At the hybrid DFT (HSE06) level, the B(Ga)–Vac(Ga) complex in GaAs (remark: B_Ga–v_Ga can rearrange into a lower defect) shows a magnetic moment (q = -1) of 2 Bohr magnetons, a magnetic moment (q = -2) of 1 Bohr magnetons and a magnetic moment (q = -3) of 0 Bohr magnetons. According to hybrid DFT (HSE06), the Mg(Si)–P(C) complex in 4H-SiC has a magnetic moment (q = 0) of 1 Bohr magnetons and a magnetic moment (q = -1) of 0 Bohr magnetons. At the hybrid DFT (HSE06) level, the O(N)–O(N) complex in Si2N2O (Cmc21, #36) shows a magnetic moment (q = +2) of 0 Bohr magnetons and a magnetic moment (q = -2) of 0 Bohr magnetons.